DFT results

Task: estimate the r2SCAN+rVV10 result for Cs2SbBr5Cl (space group I4mm, No. 107).
Answer: formation energy -1.4 eV per atom

Task: estimate the r2SCAN result for MgCuO2 (space group I41/amd, No. 141) (at 600 K).
Answer: median free path (heat carriers) 24 nm, median speed (heat carriers) 3.6 km/s and median lifetime (heat carriers) 6.2 ps

Q: What does r2SCAN give for Cu4MgSc3 (space group R-3m, No. 166)?
A: The mean Bader basin volume (Sc) is 11.4 Å³, the mean Bader basin volume (Mg) is 6.1 Å³ and the mean Bader basin volume (Cu) is 22.9 Å³.

Q: What does r2SCAN with spin–orbit coupling give for IrCrI6 (space group C2, No. 5)?
A: The spin magnetisation is 0.13 T.

Task: estimate the HSE06 with spin–orbit coupling result for conduction electrons in SrRh2P4O14 (space group P-1, No. 2).
Answer: Seebeck coefficient at 300 K (doping 1e+18 per cm³) -619 μV/K, Seebeck coefficient at 300 K (doping 1e+19 per cm³) -422 μV/K, Seebeck coefficient at 300 K (doping 1e+20 per cm³) -237 μV/K and Seebeck coefficient at 300 K (doping 1e+21 per cm³) -94 μV/K

Q: What does LDA give for ordered Hf0.5Ti2.5Sn2 (space group P4/m, No. 83) (+0.75% biaxial strain in the (001) plane)?
A: The density of states within about 0.2 eV of the Fermi level is 0.997 states/eV per atom.

Q: What does OFR2 give for cubanite (Fe2CuS3)?
A: The formation energy is -0.4 eV per atom.

Task: estimate the PET-OMat-S (machine-learned potential) result for ZrHf3C2S2 (space group P-6m2, No. 187) (P-6m2 order with 20% unlike pairs).
Answer: bulk modulus 162 GPa

Q: What does r2SCAN give for SnZrMg14 (space group P-6m2, No. 187)?
A: The mean Bader charge (Mg) is 0.62 e, the mean Bader charge (Zr) is -5.31 e and the mean Bader charge (Sn) is -3.03 e.

Task: estimate the r2SCAN result for Be13C5N2 (space group P4/mmm, No. 123).
Answer: magnetic moment 0.0 μB per atom

Q: What does r2SCAN+rVV10 give for the erbium antimonide (100)/calcium carbonate (0001) interface?
A: The shortest distance across is 2.19 Å and the interface dipole is 0.528 eV.

Q: What does r2SCAN+rVV10 with HSE06 band edges give for a film of Ba3Nb2O8 (0001) on silicon (111)?
A: The valence offset (film less substrate) is -0.927 eV and the conduction offset (film less substrate) is 4.15 eV.